Ba2Au4ZnGe3 in P-4m2 was studied in DFT-r2SCAN, where its DOS at E_F with SOC equals 0.39 per eV per atom.
Within G0W0 from HSE06, Cd5 F5 H6 O7 Tl1 in Pm is found to have a minimum direct energy gap E_g from HSE06-based G₀W₀ of 3.81 eV and a difference between the lowest direct and fundamental band gaps (E_dir − E_g) from G₀W₀ on top of HSE06 of 0.00 eV.